crystal; space group; method; E_hull [meV/atom]; E_coh per atom [eV per atom]; density of states at the Fermi energy [per eV per atom]; γ_bare [mJ/(mol K²)]; theoretical density [g/cm^3]
AgNb₄S₈; R3m; r²SCAN+rVV10; 8; 5.36; 0.43; 13.0; 4.93